Compound	Symmetry	System	Functional	Remark	Result
AgInPd₂Sc₄	C2/m, monoclinic	-	HSE06	-	electronic DOS in a window of about ±0.4 eV centered on the Fermi energy 0.483 states/eV per atom
HfSc₂Zn₃	P3̄m1, trigonal	-	r2SCAN	-	mean Bader charge on scandium atoms 1.44 e; mean Bader charge on hafnium atoms 1.03 e; mean Bader charge on zinc atoms -1.31 e
AsCa₂PS₆	R3, rhombohedral	-	rVV10	-	volume 24.4 Å^3/atom
Co₂O₁₂RuSr₆	C2/m, monoclinic	-	r2SCAN+U	metallic, and in good metals electrons carry most of the heat	θ_D 469 K; minimum lattice thermal conductivity 1.3 W/(m·K)
Al₃Pt₂Rh	-	(110)-oriented film, about 8 Å thick	PBEsol	-	a 4.117 angstrom; unit-cell parameter b 9.865 angstrom; average nearest-neighbor distance 2.571 angstrom; thickness between the outermost atoms 6.401 angstrom
Fe₇O₁₂Si₂	C2/c, monoclinic	-	r2SCAN+U	-	calculated energy gap 0.29 eV
BaCu₂Pd	R3m, rhombohedral	-	r2SCAN	-	N(E_F) 0.44 per eV per atom
ordered PtSSe₀.₆Te₀.₄	P3m1, trigonal	-	rev-vdW-DF2	-	electronic DOS in a window of about ±0.4 eV centered on the Fermi energy 0.278 states/eV per atom
C₂Ga₂NbTi₃	P3m1, trigonal	-	r2SCAN	-	principal EFG component V_zz at the Nb site 2.30 ×10²¹ V/m²; η of the EFG at Nb 0.00; magnitude of e²qQ/h at the Nb site 17.8 MHz; highest-frequency Nb NQR line 2.97 MHz
K₃O₅RbSb₂	Cm, monoclinic	-	r2SCAN	-	calculated energy gap 3.45 eV
AlC₄Nb₆	Cmcm, orthorhombic	-	r2SCAN	-	shear modulus 142 GPa; modulus of elasticity 354 GPa
AlIrO₆Sr	P312, trigonal	-	r2SCAN	-	average Bader volume of Sr 17.6 Å³; average Bader volume of Al 3.1 Å³; average Bader volume of Ir 10.2 Å³; average Bader volume of O 14.6 Å³